r2SCAN+rVV10 predicts that K6TcAs4 (No. 186) has a net spin moment of 0.09 Bohr magnetons per atom.
HISS predicts that ZrVS3Se (No. 6) (uniaxial strain ε = -1.5% along [010]) (remark: doubtful: the run may have ended in a false, metastable or unconverged electronic or spin state) has a net spin moment of 0.22 Bohr magnetons per atom.
r2SCAN+U gives CuBe4O5 (P-4m2) a net spin moment of 0.00 Bohr magnetons per atom.
r2SCAN+rVV10 predicts that Ca3C16Br2 (No. 166) has a net spin moment of 0.00 Bohr magnetons per atom.
PBE0 predicts that MoCl3 (R-3c) (remark: not the ground state) has a net spin moment of 0.75 Bohr magnetons per atom.
DFT (r2SCAN) predicts that CrRh2Ni9 (No. 123) has a net spin moment of 0.94 Bohr magnetons per atom.
DFT (r2SCAN) gives TaNiGe (P4/nmm) a net spin moment of 0.00 Bohr magnetons per atom.
DFT (r2SCAN) gives NpO2(IO3) (No. 33) a net spin moment of 0.29 Bohr magnetons per atom.
DFT (r2SCAN) predicts that EuCuOSe (No. 129) has a net spin moment of 1.54 Bohr magnetons per atom.
DFT (r2SCAN) predicts that MgMnRhCu (No. 119) has a net spin moment of 0.00 Bohr magnetons per atom.
When BaFe12O19 (P63/mmc) is measured, the saturation moment per atom is 0.625 μB (M-type hexaferrite, low temperature). r2SCAN+U gives BaFe12O19 (P63/mmc) a net spin moment of 0.62 Bohr magnetons per atom.
BEEF-vdW predicts that B2 MnRh has a net spin moment of 2.07 Bohr magnetons per atom.
r2SCAN+rVV10 predicts that RuHCl5 (C2/c) has a net spin moment of 0.00 Bohr magnetons per atom.
r2SCAN+U gives Cu5Mn7O16 (C2/m) a net spin moment of 0.79 Bohr magnetons per atom.
r2SCAN-L gives MnAlO3 (No. 148) (remark: not the ground state) a net spin moment of 0.80 Bohr magnetons per atom.
DFT (LDA) gives antimony telluride (No. 166) a net spin moment of 0.00 Bohr magnetons per atom.